Simulation summary

compound, space group, functional, remark, result
Al4 Ge2 Os1 Sm1, R-3m, DFT (r2SCAN), 4f moments left out, net moment per formula unit 0.00 μB
SrBi2O4, C2/c, r2SCAN+U, -, magnetic moment per formula unit 0.00 μB
LiGeSbTe3, P3m1, r2SCAN+rVV10, -, magnetic moment 0.00 μB/formula unit
Cu5 Ni10 Pb2 V3, P-4m2, DFT (r2SCAN), -, magnetic moment 0.00 μB per formula unit
Ge2 Ni1 O7 Pb2, P21212, DFT (r2SCAN), another spin order may be lower, magnetic moment 2.00 μB/formula unit
L10 CoPt, P4/mmm, TM, -, magnetic moment 2.27 μB/formula unit
C2 Ir1 W3, P-6m2, DFT (r2SCAN), -, magnetic moment per formula unit 0.00 μB
CrF2, P21/c, HSEsol, other calculations of this phase find no net moment, net magnetic moment 4.00 μB per formula unit
Au4 Ca1 Pt2, I4/mmm, DFT (r2SCAN), -, total magnetization per formula unit 0.00 μ_B
K4P3, Cmcm, DFT (r2SCAN), -, magnetic moment per formula unit 0.00 μB
Ca1 N2 Zn2, P-3m1, DFT (r2SCAN), -, total magnetization per formula unit 0.00 μ_B
Li4SnS4, I41, DFT (r2SCAN), -, magnetic moment 0.00 μB/formula unit
chalcopyrite MgSnAs2, -, DFT (r2SCAN), -, magnetic moment per formula unit 0.00 μB
As4 Ba4 Ge1, P-43n, r2SCAN+rVV10, -, M_tot 0.00 μB per formula unit
Cr1 In2 S4, Imma, DFT (r2SCAN), -, net magnetic moment 0.00 μB per formula unit
In1 P2 S6 Sc1, P-3, HSE06+D3, -, total magnetic moment per formula unit 0.00 μB
As2 Cs2 O16 Sn1 Ti1 W2, P1, DFT (r2SCAN), -, magnetic moment 0.00 μB per formula unit
TaTi4CN4, P3m1, hybrid DFT (HSE06), another spin order may be lower, total spin moment per formula unit 1.89 μB
As1 Ir1 Th1, F-43m, DFT (PBE), -, net moment 0.00 μB/formula unit
tetragonal iron monotelluride, P4/nmm, optB88-vdW, other calculations of this phase find no net moment, total magnetization per formula unit 2.06 μ_B
B4 Fe1 Ni7, Cmm2, LDA (VWN), another spin order may be lower, total magnetization per formula unit 1.62 μ_B
Ga2 Pt3, R-3m, DFT (r2SCAN), -, magnetic moment 0.00 μB per formula unit
Fe5 Ga1 Ir2 Ni4, P1, hybrid DFT (HSE06), another spin order may be lower, magnetic moment per formula unit 19.00 μB
Cd8 Sb15 Si8 Te1, C2, DFT (PBEsol), -, magnetic moment 0.00 μB per formula unit
S4 Se4 U3 Zr1, Pm, DFT (r2SCAN), another spin order may be lower, total magnetic moment 6.0 μB per formula unit
As1 Cu2 Se3, Fdd2, DFT (r2SCAN), -, total magnetic moment 0.00 μB/formula unit
Lu1 O8 S2 Tl1, P-3m1, DFT (r2SCAN), -, total magnetic moment per formula unit 0.00 μB
Au4 Co1, P-1, revPBE, -, magnetic moment 0.00 μB per formula unit
Bi2 Fe1 O6 Ru1, R3, PBE+U, another spin order may be lower, magnetic moment 5.33 μB/formula unit
Ca3 Pb4 S7, R3, r2SCAN+rVV10, -, net magnetic moment 0.00 μB/formula unit
C1 F2 Th2, P-3m1, DFT (r2SCAN), -, magnetic moment 0.00 μB per formula unit
MoAsTe2, P-3m1, r2SCAN+rVV10, -, net magnetic moment 0.00 μB per formula unit